Calculated properties

| formula | space group | method | result |
|---|---|---|---|
| GdNi₄B | P6/mmm, no. 191 | r2SCAN | plasma frequency 3.51 eV; rms Fermi velocity 4.01 ×10⁵ m/s; resistivity times mean free path 16.8 ×10⁻¹⁶ Ω m²; lowest plasma frequency 2.68 eV; highest plasma frequency 4.75 eV; resistivity times mean free path along best axis 9.52 ×10⁻¹⁶ Ω m² |
| YPdAgIn | F-43m, no. 216 | r2SCAN | plasma frequency 5.32 eV; rms Fermi velocity 6.42 ×10⁵ m/s; resistivity times mean free path 11.8 ×10⁻¹⁶ Ω m² |
| Y2ScAlC | P4/mmm | r2SCAN | plasma frequency 1.05 eV; rms Fermi velocity 2.76 ×10⁵ m/s; resistivity times mean free path 133 ×10⁻¹⁶ Ω m²; lowest plasma frequency 0.83 eV; highest plasma frequency 1.39 eV; resistivity times mean free path along best axis 78.6 ×10⁻¹⁶ Ω m² |
| CaMg2Ga2 | C2/m | r2SCAN | plasma frequency 4.72 eV; rms Fermi velocity 7.11 ×10⁵ m/s; resistivity times mean free path 16.3 ×10⁻¹⁶ Ω m²; lowest plasma frequency 4.61 eV; highest plasma frequency 4.89 eV; resistivity times mean free path along best axis 14.6 ×10⁻¹⁶ Ω m² |
| Y₃Rh₂Zn₉ | Immm, no. 71 | r2SCAN | plasma frequency 3.71 eV; rms Fermi velocity 4.06 ×10⁵ m/s; resistivity times mean free path 15.9 ×10⁻¹⁶ Ω m²; lowest plasma frequency 2.77 eV; highest plasma frequency 4.40 eV; resistivity times mean free path along best axis 11.7 ×10⁻¹⁶ Ω m² |
| SrYIn₂ | P4/mmm, no. 123 | r2SCAN | plasma frequency 4.56 eV; rms Fermi velocity 6.49 ×10⁵ m/s; resistivity times mean free path 16.5 ×10⁻¹⁶ Ω m²; lowest plasma frequency 4.55 eV; highest plasma frequency 4.59 eV; resistivity times mean free path along best axis 16.1 ×10⁻¹⁶ Ω m² |
| Sr2Mg4Sn3Ge | P-4m2 | r2SCAN | plasma frequency 4.29 eV; rms Fermi velocity 9.14 ×10⁵ m/s; resistivity times mean free path 28.4 ×10⁻¹⁶ Ω m²; lowest plasma frequency 0.78 eV; highest plasma frequency 5.22 eV; resistivity times mean free path along best axis 19.4 ×10⁻¹⁶ Ω m² |
| Hf₂TaVGe₂ | Immm, no. 71 | r2SCAN | plasma frequency 4.08 eV; rms Fermi velocity 5.18 ×10⁵ m/s; resistivity times mean free path 16.1 ×10⁻¹⁶ Ω m²; lowest plasma frequency 3.43 eV; highest plasma frequency 4.60 eV; resistivity times mean free path along best axis 13.3 ×10⁻¹⁶ Ω m² |
| Zr₂Rh₅Ir | Pbam, no. 55 | r2SCAN | plasma frequency 5.05 eV; rms Fermi velocity 4.44 ×10⁵ m/s; resistivity times mean free path 9.33 ×10⁻¹⁶ Ω m²; lowest plasma frequency 4.72 eV; highest plasma frequency 5.52 eV; resistivity times mean free path along best axis 8.08 ×10⁻¹⁶ Ω m² |
| NiPd₅Au₂ | Pbam, no. 55 | r2SCAN | plasma frequency 4.51 eV; rms Fermi velocity 4.27 ×10⁵ m/s; resistivity times mean free path 13.4 ×10⁻¹⁶ Ω m²; lowest plasma frequency 4.09 eV; highest plasma frequency 4.85 eV; resistivity times mean free path along best axis 11.8 ×10⁻¹⁶ Ω m² |
| Ti₂CrIr₂AgAl₂ | P-4m2, no. 115 | r2SCAN | plasma frequency 2.83 eV; rms Fermi velocity 3.19 ×10⁵ m/s; resistivity times mean free path 22.3 ×10⁻¹⁶ Ω m²; lowest plasma frequency 2.73 eV; highest plasma frequency 2.88 eV; resistivity times mean free path along best axis 22.2 ×10⁻¹⁶ Ω m² |
| Hf₃PtN | Cmcm, no. 63 | r2SCAN | plasma frequency 3.41 eV; rms Fermi velocity 4.14 ×10⁵ m/s; resistivity times mean free path 18.2 ×10⁻¹⁶ Ω m²; lowest plasma frequency 2.95 eV; highest plasma frequency 3.92 eV; resistivity times mean free path along best axis 14.5 ×10⁻¹⁶ Ω m² |
| Hf2Fe2Ir2ZnAl | P-4m2 | r2SCAN | plasma frequency 3.36 eV; rms Fermi velocity 5.34 ×10⁵ m/s; resistivity times mean free path 24.8 ×10⁻¹⁶ Ω m²; lowest plasma frequency 0.98 eV; highest plasma frequency 4.06 eV; resistivity times mean free path along best axis 17.5 ×10⁻¹⁶ Ω m² |
| Hf₂ZrIr | Cmcm, no. 63 | r2SCAN | plasma frequency 3.56 eV; rms Fermi velocity 2.83 ×10⁵ m/s; resistivity times mean free path 12.1 ×10⁻¹⁶ Ω m²; lowest plasma frequency 2.42 eV; highest plasma frequency 4.77 eV; resistivity times mean free path along best axis 7.12 ×10⁻¹⁶ Ω m² |
| WN | Pm-3m | r2SCAN | plasma frequency 5.46 eV; rms Fermi velocity 7.15 ×10⁵ m/s; resistivity times mean free path 12.0 ×10⁻¹⁶ Ω m² |
| BaCo₂Al₅ | Immm, no. 71 | r2SCAN | plasma frequency 3.42 eV; rms Fermi velocity 4.20 ×10⁵ m/s; resistivity times mean free path 18.9 ×10⁻¹⁶ Ω m²; lowest plasma frequency 1.95 eV; highest plasma frequency 4.63 eV; resistivity times mean free path along best axis 10.7 ×10⁻¹⁶ Ω m² |
| YbB₂C | P4₂/mbc, no. 135 | r2SCAN | plasma frequency 1.17 eV; rms Fermi velocity 1.34 ×10⁵ m/s; resistivity times mean free path 54.5 ×10⁻¹⁶ Ω m²; lowest plasma frequency 0.94 eV; highest plasma frequency 1.28 eV; resistivity times mean free path along best axis 50.5 ×10⁻¹⁶ Ω m² |
| HfAuGa | P-6m2, no. 187 | r2SCAN | plasma frequency 2.47 eV; rms Fermi velocity 3.62 ×10⁵ m/s; resistivity times mean free path 37.9 ×10⁻¹⁶ Ω m²; lowest plasma frequency 2.09 eV; highest plasma frequency 2.64 eV; resistivity times mean free path along best axis 35.6 ×10⁻¹⁶ Ω m² |
| La3Tl2Sn5 | Cmmm | r2SCAN | plasma frequency 3.94 eV; rms Fermi velocity 5.47 ×10⁵ m/s; resistivity times mean free path 19.1 ×10⁻¹⁶ Ω m²; lowest plasma frequency 3.10 eV; highest plasma frequency 4.31 eV; resistivity times mean free path along best axis 16.4 ×10⁻¹⁶ Ω m² |
| In4GaBi2 | Cmmm | r2SCAN+rVV10 | plasma frequency 7.05 eV; rms Fermi velocity 10.9 ×10⁵ m/s; resistivity times mean free path 11.5 ×10⁻¹⁶ Ω m²; lowest plasma frequency 6.40 eV; highest plasma frequency 7.51 eV; resistivity times mean free path along best axis 10.2 ×10⁻¹⁶ Ω m² |
| Zn₅Al₄ | I4/mmm, no. 139 | r2SCAN | plasma frequency 10.99 eV; rms Fermi velocity 15.8 ×10⁵ m/s; resistivity times mean free path 6.66 ×10⁻¹⁶ Ω m²; lowest plasma frequency 10.84 eV; highest plasma frequency 11.29 eV; resistivity times mean free path along best axis 6.29 ×10⁻¹⁶ Ω m² |
| PdTi₄S₈ | C2/m, no. 12 | r2SCAN | plasma frequency 1.67 eV; rms Fermi velocity 3.16 ×10⁵ m/s; resistivity times mean free path 59.5 ×10⁻¹⁶ Ω m²; lowest plasma frequency 1.27 eV; highest plasma frequency 2.07 eV; resistivity times mean free path along best axis 40.2 ×10⁻¹⁶ Ω m² |
| Ta3Ru2Pt | Cmmm | r2SCAN | plasma frequency 4.73 eV; rms Fermi velocity 4.17 ×10⁵ m/s; resistivity times mean free path 10.4 ×10⁻¹⁶ Ω m²; lowest plasma frequency 3.59 eV; highest plasma frequency 5.21 eV; resistivity times mean free path along best axis 8.00 ×10⁻¹⁶ Ω m² |
| Ni₃SnSe₄ | C2, no. 5 | r2SCAN | plasma frequency 0.72 eV; rms Fermi velocity 1.28 ×10⁵ m/s; resistivity times mean free path 131 ×10⁻¹⁶ Ω m²; lowest plasma frequency 0.66 eV; highest plasma frequency 0.79 eV; resistivity times mean free path along best axis 113 ×10⁻¹⁶ Ω m² |